First-principles data

| crystal | symmetry | theory | result |
|---|---|---|---|
| BaSrInAsO₆ | F4̄3m | MS-B86bl | unit cell volume 527.6 Å³; number of formula units Z 4; volume per atom 13.19 Å³ |
| NbCoRhIn | F4̄3m | r²SCAN | unit cell volume (16 atoms) 249.4 Å³ |
| Ni₆In₂Sn₄BiSb | P1 | PET-OMat-S (machine-learned potential) | unit cell volume 259.8 Å³; number of atoms in the cell 14 |
| Zn₃BiClI₂ | Pm | LDA+SOC | unit cell volume (7 atoms) 213.6 Å³ |